When PrMnGe in P4/nmm, no. 129 is calculated with r2SCAN, the sunlight absorbed by an opaque piece is 50 %, the daylight through a 10 nm film is 25 %, the width of hyperbolic range is 0.00 eV and the mean interband ε2 from 800 to 2500 nm is 22.